DFT-r2SCAN gives neutral V$_{\mathrm{P}}$ in NiScP (Pnma) (P-rich) a defect formation energy (no ionic relaxation) of 4.58 eV and a change in total magnetic moment of 0.0 μB.
DFT-r2SCAN gives a neutral Zn vacancy in Y3ZnN (Pnma) (Zn-rich) a defect formation energy (no ionic relaxation) of 2.80 eV.
DFT-r2SCAN gives neutral V$_{\mathrm{Li}}$ in Pr$_2$Li$_2$Ge$_3$ (Cmcm) (Li-rich) a defect formation energy (no ionic relaxation) of 1.45 eV.
r2SCAN+U predicts that neutral V$_{\mathrm{P}}$ in Cu$_3$NiO$_9$P$_2$ (P2$_1$/c) (4e site (0.03, 0.16, 0.86), under P-rich conditions) has a defect formation energy (no ionic relaxation) of 15.30 eV and a change in total magnetic moment of 1 μB.
DFT-r2SCAN gives neutral V$_{\mathrm{In}}$ in Heusler InNi$_2$Mg (In-rich) (remark: ends as Ni on In's site beside a vacancy of Ni) a defect formation energy (no ionic relaxation) of 3.33 eV and a change in total magnetic moment of 0.0 μB.
DFT-r2SCAN predicts that neutral V$_{\mathrm{Ir}}$ in IrYGe$_2$ (Immm) (Ir-rich) has a defect formation energy (no ionic relaxation) of 2.74 eV and a change in total magnetic moment of 0.0 μB.
r2SCAN+rVV10 predicts that neutral V$_{\mathrm{Ho}}$ in Ho$_2$CeCs$_3$Te$_6$ (C2/m) (Ho-rich) has a defect formation energy (no ionic relaxation) of 6.38 eV.
DFT-r2SCAN predicts that neutral V$_{\mathrm{O}}$ in ZrCaSi$_2$O$_7$ (C2) (Wyck. 2b, frac. coords. 0 0.23 0.5, O-rich environment) has a defect formation energy (no ionic relaxation) of 6.74 eV and a change in total magnetic moment of 0.0 μB.
DFT-r2SCAN predicts that a neutral Al vacancy in B2 CoAl (Pm-3m) (Al-rich) has a defect formation energy (no ionic relaxation) of 3.77 eV and a change in total magnetic moment of 0.0 μB.
DFT-r2SCAN predicts that neutral V$_{\mathrm{P}}$ in ordered GaAs$_{0.875}$P$_{0.125}$ (F$\bar{4}$3m) (P-rich) has a defect formation energy (no ionic relaxation) of 4.21 eV and a change in total magnetic moment of 0.9 μB.
r2SCAN+rVV10 predicts that a neutral O vacancy in BaBi2O4 (C2/m) (site 4i at 0.2 0 0.84, O-rich) has a defect formation energy (no ionic relaxation) of 4.04 eV and a change in total magnetic moment of 0.0 μB.
DFT-r2SCAN predicts that neutral v$_{\mathrm{V}}$ in MoPt2-type Pt$_2$V (V-rich) has a defect formation energy (no ionic relaxation) of 3.41 eV and a change in total magnetic moment of 0.7 μB.